Calculated properties

## Al1 In1 O3 in R32, #155
SevenNet-0 (machine-learned potential) results
lowest optical phonon frequency at Γ (imaginary shown as negative): 140.1 cm-1

## Li1 Pt1 in P6̄m2, #187
PET-OMat-S (machine-learned potential) results
lowest optical phonon frequency at Γ (imaginary shown as negative): 191.3 cm-1